First-principles data

Q: What does r²SCAN give for KTi2W2N5 [R-3m]?
A: The magnetic moment is 0.00 μB per formula unit.

Task: estimate the r²SCAN+rVV10 result for rhombohedral Ge4Te3Se [R3m, no. 160].
Answer: total spin moment per formula unit 0.00 μB